Computed values

1. CsRb2TaPo4 in I-42m, #121: r²SCAN+rVV10 hole effective mass in the ab plane 0.86 m0, m_h* (∥ c) 0.84 m0
2. CH6N6O in P21/c: r²SCAN+rVV10 b-axis hole mass m_h,b 4.8 m0, m_h* (∥ c) 7.5 m0